{"compound": "LaRu2SnP", "space_group": "#129", "method": "r2SCAN", "states at the Fermi level per eV per atom of its element (La 5d)": 0.73, "states at the Fermi level per eV per atom of its element (La 4f)": 0.10, "states at the Fermi level per eV per atom of its element (Ru 4d)": 0.82, "states at the Fermi level per eV per atom of its element (Sn 5s)": 0.064, "states at the Fermi level per eV per atom of its element (Sn 5p)": 0.54, "states at the Fermi level per eV per atom of its element (P 3p)": 0.20}
{"compound": "YMg2Si2", "space_group": "#139", "method": "r2SCAN", "resistivity times mean free path along worst axis [×10⁻¹⁶ Ω m²]": 19.9}
{"compound": "ordered In0.5Al0.5N", "space_group": "#33", "method": "r2SCAN", "shear modulus [GPa]": 90, "Young's modulus [GPa]": 230}
{"compound": "NASICON-type BaZr4(PO4)6", "system": "O 1s core level, reference: IrO2, in space group 136", "method": "r2SCAN", "binding energy from the valence band top [eV]": 529.04, "binding energy shift [eV]": -0.96, "initial state part of the shift [eV]": -3.65, "screening part of the shift [eV]": 2.69}
{"compound": "Rb2TlGa3F12", "space_group": "#166", "method": "r2SCAN", "distance to the next valence band [eV]": 1.78}
{"compound": "NbTi3Se6Te2", "space_group": "#156", "method": "rev-vdW-DF2", "formation energy [eV/atom]": -0.88}
{"compound": "MgCd2Sb2", "space_group": "#164", "method": "TASK", "calculated band gap [eV]": 0.23}
{"compound": "Fm-3m Cu(111) on Fm-3m CeO2(111)", "method": "r²SCAN+rVV10", "shortest distance across [Å]": 1.98, "interface dipole [eV]": 0.439}
{"compound": "VMoPt4", "space_group": "#47", "method": "r2SCAN", "states at the Fermi level per eV per atom of its element (V 3d)": 0.71, "states at the Fermi level per eV per atom of its element (Mo 4d)": 0.87, "states at the Fermi level per eV per atom of its element (Pt 5d)": 0.28}
{"compound": "Ti2WAl", "space_group": "#123", "method": "PET-MAD-S 1.6 (machine-learned potential)", "remark": "without LO-TO splitting", "highest zone-center phonon frequency [cm-1]": 319}
{"compound": "LaBiAl2O6 (02-21)", "space_group": "#146", "method": "r2SCAN", "surface energy [J/m2]": 1.33}
{"compound": "P4132 Ta3Al2C(110) on Fm-3m Mg2Sn(110)", "method": "r²SCAN+rVV10", "remark": "this method failed a lab check: work of separation", "work of separation [J/m²]": 2.10}
{"compound": "Li3AgBr4", "space_group": "#121", "method": "LDA", "volume [Å³/atom]": 24.1}
{"compound": "ordered Cs0.2Rb0.8Cl", "space_group": "#71", "method": "r2SCAN", "calculated smallest direct gap [eV]": 5.483}
{"compound": "amorphous TiO2", "system": "N_i, site-averaged, E_F at the VBM, chemical potential referenced to molecular N2", "method": "HSE06", "remark": "this method failed its lab check; a learned potential made the glass", "formation energy (charge +1) [eV]": 1.13, "formation energy (charge 0) [eV]": 3.48, "formation energy (charge -1) [eV]": 6.40, "formation energy (charge -2) [eV]": 10.16, "formation energy (charge -3) [eV]": 12.59}
{"compound": "Mn2SbN", "space_group": "#187", "method": "PBEsol", "remark": "not the ground state", "density of states within about 0.2 eV of the Fermi level [states/eV per atom]": 0.874, "mean Fermi velocity [10⁵ m/s]": 2.514, "spin polarisation near the Fermi level [%]": -23.73, "largest spin moment on one atom [μB]": 1.724}
{"compound": "Ca2Bi10O17", "space_group": "P1", "method": "r²SCAN+rVV10", "shear modulus [GPa]": 14.6, "Young's modulus [GPa]": 39.1, "Poisson ratio": 0.34, "density [g/cm³]": 8.38, "hydrostatic bulk modulus [GPa]": 37.6, "universal anisotropy index": 9.2}
{"compound": "ScNi2B2", "space_group": "#139", "method": "r2SCAN", "interband ε2 (0.5 eV)": 87, "interband ε2 (0.75 eV)": 67, "interband ε2 (1 eV)": 46, "interband ε2 (1.25 eV)": 37, "interband ε2 (1.5 eV)": 24, "interband ε2 (2 eV)": 14}
{"compound": "amorphous Ga2O3", "system": "O_i", "method": "HSE06", "remark": "this method missed its lab check; a learned potential made the glass", "standard deviation over sites of the vertical level above valence band (charge +1 to 0) [eV]": 0.61, "standard deviation over sites of the vertical level above valence band (charge -2 to -1) [eV]": 0.11}
{"compound": "PbRuF7", "space_group": "P-1", "method": "r²SCAN+rVV10", "Curie Weiss temperature [K]": -13}
{"compound": "Ba4O3", "space_group": "#166", "method": "r²SCAN with the coupling to phonons", "Sommerfeld coefficient γ in r2SCAN, with any correction for spin-orbit coupling [mJ/(mol K²)]": 9.62}
{"compound": "Li3MgAl4", "space_group": "#115", "system": "neutral Mg_Al (next to 4 Al and 8 Li), supercell of 32 atoms", "method": "LDA", "remark": "doubtful", "density of states within about 0.4 eV of the Fermi level [states/eV per atom]": 0.315}
{"compound": "RbAsCl3F", "space_group": "#1", "method": "PBEsol", "remark": "without LO-TO splitting", "highest zone-center phonon frequency [cm-1]": 601}
{"compound": "TlUO2(HSeO3)(SeO3)", "space_group": "#14", "method": "HSE06", "calculated band gap [eV]": 3.86}
{"compound": "K2Sc2P2O", "space_group": "#139", "method": "r2SCAN", "quadrupole coupling size (O) [MHz]": 0.936, "highest NQR line (O) [MHz]": 0.281}
{"compound": "Y2MgPd9", "space_group": "#123", "method": "r2SCAN", "elastic constant (C11) [GPa]": 173, "elastic constant (C12) [GPa]": 118, "elastic constant (C13) [GPa]": 122, "elastic constant (C33) [GPa]": 171, "elastic constant (C44) [GPa]": 71.6, "elastic constant (C66) [GPa]": 66.7}
{"compound": "Gd3BiRh4O14", "space_group": "#166", "method": "r2SCAN", "volume [Å³/atom]": 12.1}
{"compound": "LiAlSbS4", "space_group": "Imma", "method": "HSE06", "calculated band gap with spin-orbit coupling [eV]": 0.00}
{"compound": "SrRhPdSb2", "space_group": "#129", "method": "r2SCAN", "resistivity times mean free path along worst axis [×10⁻¹⁶ Ω m²]": 30.2}
{"compound": "Sr4CoTaO8", "space_group": "#65", "method": "r²SCAN+U shifted to the HSE06 gap", "refractive index at 589 nm (along a)": 2.05, "refractive index at 589 nm (along b)": 2.09, "refractive index at 589 nm (along c)": 2.05}
{"compound": "Ti3NbC4", "space_group": "Pm-3m", "system": "spin-orbit: if heavy", "method": "r2SCAN", "resistivity at 300 K of a square wire 8 nm wide in r2SCAN, with any correction for spin-orbit coupling [μΩ cm]": 23.1}
{"compound": "Ba2PdSn", "space_group": "R3m", "method": "r²SCAN+rVV10", "plasma frequency [eV]": 2.49, "rms Fermi velocity [×10⁵ m/s]": 4.31, "resistivity times mean free path [×10⁻¹⁶ Ω m²]": 37.3, "lowest plasma frequency [eV]": 1.57, "highest plasma frequency [eV]": 2.84, "resistivity times mean free path along best axis [×10⁻¹⁶ Ω m²]": 30.0}